Calculated properties

r²SCAN gives CdH2Se2O8 (P21/c, #14) an electron effective mass m* of 0.51 m₀.